DFT results

1. ordered Sn₀.₂₅Ge₀.₇₅O₂ in R3̄, #148: rigid-ion Morse (force field) (remark: doubtful: the cell and its end members may not have kept one structure) E_mix (ref. SnO₂ and GeO₂, both Pa3̄) -40.38 meV per atom